DFT results

Compound & Symmetry & Theory & Result \\
\hline
tetragonal MgAg₂Zn & No. 123 & r²SCAN & resistivity times mean free path along worst axis 9.35 ×10⁻¹⁶ Ω m² \\
orthorhombic LaFe₅Al₇ & No. 44 & r²SCAN & resistivity times mean free path along worst axis 20.3 ×10⁻¹⁶ Ω m²; spin polarisation of current 33 % \\
orthorhombic ScFeRh₂Sb₂ & No. 31 & r²SCAN & resistivity times mean free path along worst axis 73.3 ×10⁻¹⁶ Ω m²; spin polarisation of current 92 % \\
tetragonal DyTi₂Ga₄ & No. 139 & r²SCAN & resistivity times mean free path along worst axis 25.1 ×10⁻¹⁶ Ω m² \\